{"compound": "hexagonal RuMg", "space_group": "P6̄m2", "method": "DFT-PBEsol", "density [g/cc]": 6.960, "mean distance to the closest neighbouring atom [angstrom]": 2.730, "a-axis lattice constant [angstrom]": 2.802, "length of lattice vector c [angstrom]": 4.398, "average nearest-neighbor distance at the 12-coordinate Mg site [angstrom]": 2.766}
{"compound": "hexagonal tantalum(IV) sulfide", "space_group": "P6₃/mmc", "method": "DFT-PBE", "density [g/cc]": 6.01, "cohesive energy Ec [eV/atom]": 5.82, "Fermi-level density of states [per eV per atom]": 0.81, "experimental value": "density = 6.86 g/cm³ (hexagonal); TaS2 (phase not stated): cohesive energy = 5.87 eV per atom"}
{"compound": "orthorhombic Sr₂NiH₅", "space_group": "Pmn2₁", "method": "DFT (r2SCAN)", "density [g/cc]": 3.84, "cohesive energy Ec [eV/atom]": 3.03}
{"compound": "rhombohedral ScZr₃Cl₄", "space_group": "R3̄m", "method": "r²SCAN+D4", "density [g/cc]": 4.18, "energy relative to the most stable decomposition products [meV atom⁻¹]": 15}
{"compound": "monoclinic Na₂Pt₂SnSi", "space_group": "P2₁", "method": "DFT (r2SCAN)", "density [g/cc]": 7.07, "cohesive energy Ec [eV/atom]": 4.04, "Fermi-level density of states [per eV per atom]": 0.32}
{"compound": "ZrCuSiAs", "space_group": "P4/nmm", "method": "DFT (r2SCAN)", "density [g/cc]": 6.62, "energy relative to the most stable decomposition products [meV atom⁻¹]": 10, "cohesive energy Ec [eV/atom]": 4.96, "Fermi-level density of states [per eV per atom]": 0.15}
{"compound": "Cs2CoS2", "space_group": "Ibam", "method": "DFT (r2SCAN)", "density [g/cc]": 4.07, "energy relative to the most stable decomposition products [meV atom⁻¹]": -52, "cohesive energy Ec [eV/atom]": 3.45}
{"compound": "monoclinic Rb₅TaCu₂P₄", "space_group": "Pc", "method": "DFT (r2SCAN)", "density [g/cc]": 3.72, "energy relative to the most stable decomposition products [meV atom⁻¹]": 41, "cohesive energy Ec [eV/atom]": 3.23}
{"compound": "tetragonal Ag₂Ba₂CoO₂Se₂", "space_group": "I4/mmm", "method": "DFT (r2SCAN)", "density [g/cc]": 6.80, "energy relative to the most stable decomposition products [meV atom⁻¹]": 60, "cohesive energy Ec [eV/atom]": 4.30}
{"compound": "monoclinic diarsenic trioxide", "space_group": "Pc", "method": "r²SCAN+D4", "density [g/cc]": 4.59, "energy relative to the most stable decomposition products [meV atom⁻¹]": 312, "Fermi-level density of states [per eV per atom]": 0.11, "experimental value": "As2O3 (phase not stated): density = 3870 kg/m³"}
{"compound": "hexagonal Ti₅AgSb₃", "space_group": "P6₃/mcm", "method": "DFT-PBEsol", "density [g/cc]": 7.41, "Fermi-level density of states [per eV per atom]": 0.61}
{"compound": "Nb3B3C", "space_group": "Cmcm", "method": "DFT (r2SCAN)", "density [g/cc]": 7.32, "cohesive energy Ec [eV/atom]": 7.28, "Fermi-level density of states [per eV per atom]": 0.22}
{"compound": "MgAl₂Se₄ spinel", "method": "r²SCAN+rVV10", "density [g/cc]": 4.24, "cohesive energy Ec [eV/atom]": 3.99}
{"compound": "Ac2MgS4", "space_group": "Ama2", "method": "DFT (r2SCAN)", "density [g/cc]": 5.35, "energy relative to the most stable decomposition products [meV atom⁻¹]": 115, "cohesive energy Ec [eV/atom]": 5.12}
{"compound": "tetragonal NaAgF₄", "space_group": "I4/mcm", "method": "DFT (r2SCAN)", "density [g/cc]": 4.35, "energy relative to the most stable decomposition products [meV atom⁻¹]": -87, "cohesive energy Ec [eV/atom]": 3.13, "experimental value": "density = 4.23 g/cm³ (KBrF4 type, powder, X-ray density)"}
{"compound": "cubic Rb₃W", "space_group": "Fm3̄m", "method": "DFT-PBEsol", "density [g/cc]": 4.532, "mean distance to the closest neighbouring atom [angstrom]": 3.742, "a-axis lattice constant [angstrom]": 8.641, "mean nearest-neighbour (NN) distance of rubidium for a coordination number of 8 [angstrom]": 3.742, "mean nearest-neighbour (NN) distance of tungsten for a coordination number of 8 [angstrom]": 3.742}